DFT results

compound; symmetry; functional; result
Zn3Ni2Ca2; C2/m; r2SCAN; "number of 3d electrons per nickel atom in filled states 9.1; occupied Ni 3d band centre relative to EF -1.61 eV; number of 3d electrons per zinc atom in filled states 10; occupied Zn 3d band centre relative to EF -7.31 eV"
Nb3GaO9; C2/c; r2SCAN; "crystallographic density Dx 3.95 g cm⁻³; energy relative to the most stable decomposition products 155 meV atom⁻¹; cohesive energy 6.25 eV atom⁻¹"
Al3Fe3Mn2; Immm; r2SCAN; "crystallographic density Dx 5.66 g cm⁻³; energy relative to the most stable decomposition products 63 meV atom⁻¹; cohesive energy 4.10 eV atom⁻¹; density of states at the Fermi level 0.48 per eV per atom"
ScAuBaTe3; C2/m; r²SCAN+rVV10; "dNN(Au–Te) 2.71 Å; dNN(Sc–Te) 2.92 Å; dNN(Ba–Te) 3.32 Å"